Calculated properties

compound & symmetry & functional & result \\
\hline
MoPt$_{3}$Zn$_{2}$ & P4/mmm, no. 123 & r2SCAN & 11 component of the elastic stiffness tensor in Voigt notation 415 GPa; 12 component of the elastic stiffness tensor in Voigt notation 84.0 GPa; 13 component of the elastic stiffness tensor in Voigt notation 175 GPa; 33 component of the elastic stiffness tensor in Voigt notation 288 GPa; 44 component of the elastic stiffness tensor in Voigt notation 95.1 GPa; 66 component of the elastic stiffness tensor in Voigt notation 72.0 GPa \\
Y$_{9}$Mg$_{3}$C$_{2}$ & P-3m1, no. 164 & r2SCAN & 11 component of the elastic stiffness tensor in Voigt notation 101 GPa; 12 component of the elastic stiffness tensor in Voigt notation 36.7 GPa; 13 component of the elastic stiffness tensor in Voigt notation 23.7 GPa; 33 component of the elastic stiffness tensor in Voigt notation 112 GPa; 44 component of the elastic stiffness tensor in Voigt notation 22.1 GPa; 14 component of the elastic stiffness tensor in Voigt notation -15.2 GPa \\
Ca4AgGa & P4/mmm & r2SCAN & 11 component of the elastic stiffness tensor in Voigt notation 57.3 GPa; 12 component of the elastic stiffness tensor in Voigt notation 11.4 GPa; 13 component of the elastic stiffness tensor in Voigt notation 18.4 GPa; 33 component of the elastic stiffness tensor in Voigt notation 41.3 GPa; 44 component of the elastic stiffness tensor in Voigt notation 18.4 GPa; 66 component of the elastic stiffness tensor in Voigt notation 15.4 GPa \\
Ca$_{3}$Mg$_{7}$Rh$_{4}$ & C2/m, no. 12 & r2SCAN & 44 component of the elastic stiffness tensor in Voigt notation 36.2 GPa; 55 component of the elastic stiffness tensor in Voigt notation 20.9 GPa; 66 component of the elastic stiffness tensor in Voigt notation 34.5 GPa; 15 component of the elastic stiffness tensor in Voigt notation -6.3 GPa; 25 component of the elastic stiffness tensor in Voigt notation 4.9 GPa; 35 component of the elastic stiffness tensor in Voigt notation -1.6 GPa \\